- Ag$_{12}$ZnAl$_6$ (space group R$\bar{3}$): r2SCAN meta-GGA cell volume V (hexagonal axes, 57 atoms) 934.8 Å³, volume per atom 16.40 Å³
- 2H-WSSe: PBE+D3(BJ) cell volume V 111.1 Å³, number of formula units Z 2
- CeAgSb2 (space group P4/nmm): SevenNet-l3i5 (machine-learned potential) cell volume V (Z = 2) 203.8 Å³
- B$_4$PAsSb$_2$ (space group R3m): DFT (PBEsol) cell volume V (hexagonal axes) 365.6 Å³, number of formula units Z 3
- SrLaAgSe$_3$ (space group P2$_1$/m): SevenNet-0 (machine-learned potential) cell volume V 326.7 Å³, number of formula units Z 2
- CrMoF$_5$ (space group P2$_1$/c): r²SCAN+U cell volume V 412.2 Å³, number of atoms in the cell 28
- rock salt VO (space group Fm$\bar{3}$m): PET-MAD-S 1.6 (machine-learned potential) (remark: not the ground state) cell volume V (Z = 4) 72.19 Å³
- ordered AlTe$_{0.5}$Se$_{0.5}$ (space group R3m): optB88-vdW cell volume V (hexagonal axes) 343.2 Å³, number of atoms in the cell 12
- CaZrO$_3$ (space group R3c): MACE-MPA-0+D3(BJ) (machine-learned potential) cell volume V (hexagonal axes, 30 atoms) 404.6 Å³
- HfSi$_2$N$_4$ (space group Pm): GFN1-xTB (tight binding) cell volume V (Z = 2) 176.3 Å³
- Y$_2$ZrAg$_3$ (space group P$\bar{3}$m1): HSE06 hybrid DFT cell volume V (Z = 1) 137.1 Å³
- ScInN2 (space group R-3m): PET-OMat-S (machine-learned potential) cell volume V (hexagonal axes) 147.4 Å³, number of atoms in the cell 12
- thortveitite-type In$_2$Ge$_2$O$_7$ (space group C2/m): r2SCAN meta-GGA cell volume V 285.4 Å³, number of formula units Z 2, volume per atom 12.97 Å³
- Ni$_9$N (space group P312): r2SCAN meta-GGA cell volume V (50 atoms) 510.0 Å³, volume per atom 10.20 Å³
- NiZn$_4$Cu$_2$ (space group I4/mmm): DFT (PBEsol) cell volume V 185.8 Å³, number of atoms in the cell 14
- Ge$_2$NF (space group Aem2): rev-vdW-DF2 cell volume V (Z = 4) 236.7 Å³
- CsPtGe$_3$ (space group I4mm): DFT (PBEsol) cell volume V (Z = 2) 221.8 Å³, volume per atom 22.18 Å³
- InGaPAs (space group Pmn2$_1$): MS1 cell volume V 195.1 Å³, number of formula units Z 2
- BaTeCl (space group C2/m): SevenNet-l3i5 (machine-learned potential) (remark: doubtful: it relaxed to a cell whose proportions differ from the given one's by over 8%) cell volume V 443.9 Å³, number of formula units Z 4
- MgSeO$_4$ (space group Cmcm): r2SCAN meta-GGA cell volume V (24 atoms) 290.1 Å³, volume per atom 12.09 Å³
- Pt$_4$GeSi (space group P4/mmm): AM05 cell volume V 94.73 Å³, number of formula units Z 1
- Sn$_2$Te$_3$ (space group R$\bar{3}$m): optB88-vdW cell volume V (hexagonal axes, Z = 3) 488.4 Å³
- Ca$_{24}$Ru$_5$WO$_{36}$ (space group P$\bar{1}$): r2SCAN meta-GGA cell volume V (66 atoms) 842.2 Å³
- MgAl$_2$Se$_4$ spinel: r2SCAN meta-GGA cell volume V 1249 Å³, number of atoms in the cell 56
- ordered Hf$_{1.5}$Ti$_{1.5}$C$_2$ (space group P3m1): r2SCAN meta-GGA cell volume V 138.6 Å³, number of atoms in the cell 10
- SnCd3SeTe3 (space group Amm2): PET-OMat-S (machine-learned potential) cell volume V 544.1 Å³, number of atoms in the cell 16
- Zr$_2$N (space group I4$_1$/amd): r2SCAN meta-GGA cell volume V (12 atoms) 196.9 Å³
- TiTaMo4 (space group Cmmm): r²SCAN-L cell volume V (12 atoms) 194.1 Å³
- C$_4$H$_5$N$_3$O$_5$ (space group P$\bar{1}$): r²SCAN+D3(BJ) cell volume V (Z = 2) 318.1 Å³, volume per atom 9.355 Å³
- ThCu$_2$Si$_2$ (space group P4/nmm): r2SCAN meta-GGA cell volume V (Z = 2) 165.7 Å³
- Ni$_7$GeP$_2$ (space group I4/mmm): r2SCAN meta-GGA cell volume V 228.2 Å³, number of atoms in the cell 20
- TiWAu (space group P$\bar{3}$m1): OFR2 cell volume V (Z = 2) 96.32 Å³